Simulation summary

Calculations on 2H-NiBaO3 (P6_3/mmc, #194) with HSE06 (remark: with a line 67% as strong at 463 cm⁻¹) yield a frequency of the highest-intensity Raman-active mode at the HSE06 level of 667 cm⁻¹.